Computed values

Ag₂PbFeF₈ (P2/m, No. 10) by r²SCAN+U => energy above the hull (EAH) 52 meV per atom, D_calc 5.97 g/cm^3, ΔE_f with SOC -1.988 eV/atom
Mg₂ZnIn₃ (Cm, No. 8) by r²SCAN => CIELAB lightness L* 94, CIE a* -1, b* 1, chroma C* 1
YbMn₂As₂ (P3̄m1, No. 164) by r²SCAN => ρλ figure of merit along the worst transport axis 290 ×10⁻¹⁶ Ω m²
CuTi4S8 (R-3m) by r²SCAN => unscreened intraband plasma energy 2.07 eV, lowest of the three principal unscreened plasma energies 0.81 eV, position of the lowest plasmon resonance 7.49 eV, solar-weighted absorptance of an optically thick sample 63 %, VLT (10 nm film) 39 %, width of the hyperbolic region 0.14 eV
Hf3Ti3Os8Sn2 (Pm-3m) by r²SCAN+rVV10 => formation enthalpy -0.52 eV/atom
Cs2NaAlH6 (R-3m) by r²SCAN => ΔE(VB1–VB2) 0.13 eV
HfRuTe (F4̄3m, No. 216) by r²SCAN => electron DOS mass m_de 0.19 mₑ, conduction-band effective DOS at 300 K 2.1e+18 per cm³, energy offset of the second conduction band from the first 1.74 eV, hole eff. mass 0.50 mₑ, hole DOS effective mass 2.0 mₑ, valence-band effective DOS at 300 K 6.9e+19 per cm³
ScAg6Zn5 (Cmmm) by r²SCAN => density of states at the Fermi level 0.31 per eV per atom
BaY₂Se₄ (Cmcm, No. 63) by HSE06 => ion-clamped dielectric constant 6.05, refractive index 2.46, Δn 0.041, below-bandgap Fresnel reflectance 0.178, α_el 30.2 Å³ per formula unit
CoAg2Cu (Pmm2) by r²SCAN (remark: doubtful: the run may have ended in a false, metastable or unconverged electronic or spin state) => formation enthalpy 0.32 eV/atom
BBr₃ (P6₃/m, No. 176) by r²SCAN+rVV10 => theoretical energy band gap 4.01 eV
LaRhBi₂ (C2/c, No. 15) by r²SCAN+rVV10 => formation enthalpy -0.70 eV/atom